First-principles data

orthorhombic Mg₂MnCu₃Bi₃ in Imm2 (double counting: fixed, bands: r2scan, kelvin: 600) was studied in r2SCAN+DMFT at 600 K with a fixed double counting, where its relative resistivity variation (assumed scattering rate 1/τ → 0.1/τ) equals 19 %, its paramagnetic-state power factor at 600 K from dynamical mean-field theory equals 8.9 μW/(cm K²) and its paramagnetic DMFT electronic thermal conductivity at 600 K equals 8.1 W m-1 K-1.